Computed values

1. AcO₃₂RaRb₃₁Ti₇ (P1): r²SCANh unit-cell volume (72 atoms) 1580 Å³
2. Sn₂ThW (Pnma): r²SCAN+rVV10 unit-cell volume (16 atoms) 392.0 Å³, volume per atom 24.50 Å³
3. perovskite F₃FeRb: SevenNet-0 (machine-learned potential) (remark: not the ground state) unit-cell volume (Z = 1) 75.81 Å³, volume per atom 15.16 Å³
4. F₆Rb₂Ti (P3̄m1): r²SCAN+rVV10 unit-cell volume 139.2 Å³, number of atoms in the cell 9
5. Cu₃SSe₃Ta (R3m): PBEsol unit-cell volume (hexagonal axes, Z = 3) 515.4 Å³
6. AuIn₄Pd₅ (P4/mmm): r2SCAN unit-cell volume 171.6 Å³, number of atoms in the cell 10
7. Ga₂P₂Se₃Te₃ (P2/m): r²SCAN+D3(BJ) unit-cell volume 235.4 Å³, number of formula units Z 1
8. MgSSeZn (P3m1): PBEsol unit-cell volume 269.6 Å³, number of formula units Z 3